Simulation summary

Q: What does WC give for Sr3O2Se (P-3m1)?
A: The cell volume V is 123.8 Å³, the number of atoms in the cell is 6 and the volume per atom is 20.63 Å³.